Computed values

compound & symmetry & method & remark & result \\
\hline
RbCuTeO3 & P21/m & r2SCAN & - & volume of the conventional unit cell (12 atoms) 233.5 Å³ \\
Ta5MoSi8 & Amm2, #38 & MACE-MPA-0 (machine-learned potential) & - & volume of the conventional unit cell 418.3 Å³; number of formula units Z 2 \\
AgIn3As2Te2 & P-4m2 & r2SCAN+rVV10 & - & volume of the conventional unit cell 245.4 Å³; number of formula units Z 1 \\
ZrSnS4 & P2/m, #10 & rev-vdW-DF2 & - & volume of the conventional unit cell 137.4 Å³; number of formula units Z 1; volume per atom 22.90 Å³ \\
CaPb3Te2Br4 & Pm, #6 & r2SCAN+rVV10 & - & volume of the conventional unit cell (Z = 1) 343.2 Å³ \\
LuZrPSe & R3m, #160 & LAK & - & volume of the conventional unit cell (hexagonal axes) 255.8 Å³; number of atoms in the cell 12; volume per atom 21.31 Å³ \\
ThSi2-type YSi2 & - & HSE06 & - & volume of the conventional unit cell 229.2 Å³; number of formula units Z 4 \\
H4AsF & P6_3mc, #186 & r2SCAN+D4 & - & volume of the conventional unit cell (12 atoms) 318.0 Å³ \\
Ba4ZnScOsMoO12 & P4/mmm, #123 & r2SCAN+U+rVV10 & - & volume of the conventional unit cell 267.0 Å³; number of formula units Z 1 \\
tetragonal LaVO4 & I41/amd & LDA & - & volume of the conventional unit cell (24 atoms) 347.5 Å³ \\
YZr2Rh3 & P4/mmm, #123 & r2SCAN+SOC & - & volume of the conventional unit cell (Z = 1) 111.6 Å³ \\
hexagonal Li3P & - & PBEsol+D3 & - & volume of the conventional unit cell (Z = 2) 112.0 Å³ \\
PbSiO4 & Cmcm & r2SCAN+rVV10 & - & volume of the conventional unit cell 302.9 Å³; number of atoms in the cell 24 \\
NiAmAtO6 & P312, #149 & r2SCAN+U & - & volume of the conventional unit cell 117.4 Å³; number of atoms in the cell 9 \\
Zr4FeNiSb2 & Pm, #6 & rVV10 & - & volume of the conventional unit cell (Z = 1) 163.3 Å³ \\
K2CdBr2Cl2 & C2/m, #12 & LDA & - & volume of the conventional unit cell (14 atoms) 392.8 Å³ \\
BeZnSi2P4 & Ama2, #40 & PBEsol & - & volume of the conventional unit cell 567.9 Å³; number of atoms in the cell 32; volume per atom 17.75 Å³ \\
AgScSe2 & R-3m, #166 & LDA & - & volume of the conventional unit cell (hexagonal axes) 296.9 Å³; number of formula units Z 3; volume per atom 24.74 Å³ \\
NaCl-type VH & - & LDA & - & volume of the conventional unit cell 58.04 Å³; number of formula units Z 4 \\
Cs3TlPb4Br12 & Pm & PBE & - & volume of the conventional unit cell (20 atoms) 786.2 Å³; volume per atom 39.31 Å³ \\
NaH3Se2O6 & P2_1/c, #14 & PBE & - & volume of the conventional unit cell 315.4 Å³; number of formula units Z 2; volume per atom 13.14 Å³ \\
Y2BeO4 & I4/mmm, #139 & r2SCAN & - & volume of the conventional unit cell 144.8 Å³; number of atoms in the cell 14 \\
SrIn2S4 & Cccm, #66 & PET-OMat-S+D3(BJ) (machine-learned potential) & - & volume of the conventional unit cell 712.3 Å³; number of atoms in the cell 28 \\
Y2Cr3Al & R-3m, #166 & optPBE-vdW & - & volume of the conventional unit cell (hexagonal axes, Z = 3) 315.8 Å³ \\
Cd3AsAt3 & Amm2, #38 & r2SCAN & - & volume of the conventional unit cell (Z = 2) 554.5 Å³ \\
ScPtP & Pnma, #62 & r2SCAN & - & volume of the conventional unit cell (Z = 4) 189.5 Å³ \\
AgCuSi & F-43m, #216 & r2SCAN & - & volume of the conventional unit cell 191.8 Å³; number of formula units Z 4 \\
TmCo2B2C & I4/mmm, #139 & r2SCAN & doubtful & volume of the conventional unit cell (Z = 2) 125.8 Å³ \\
AgIn2Sb & P4/mmm, #123 & BEEF-vdW & - & volume of the conventional unit cell 114.0 Å³; number of formula units Z 1 \\
Nb3Zn3N & Fd-3m, #227 & r2SCAN & - & volume of the conventional unit cell (Z = 16) 1569 Å³; volume per atom 14.01 Å³ \\
B2NAs & P3m1 & revPBE & - & volume of the conventional unit cell (Z = 1) 40.16 Å³ \\
Mg2SnTe3 & Immm & PBEsol & - & volume of the conventional unit cell (12 atoms) 333.2 Å³ \\